{"formula": "Zr2NiRh5", "sg": "Pbam", "xc": "DFT-r2SCAN", "reflectance (450 nm) [%]": 58, "reflectance (550 nm) [%]": 49, "reflectance (633 nm) [%]": 48, "reflectance (650 nm) [%]": 51}